Calculated properties

Task: estimate the r2SCAN result for Ni7PdPtFe3 (Pmmm).
Answer: magnetic moment 1.3 Bohr magnetons per atom

Task: estimate the r2SCAN result for Ga12FeTb4 (Im-3m) (remark: 4f moments left out).
Answer: magnetic moment 0.1 Bohr magnetons per atom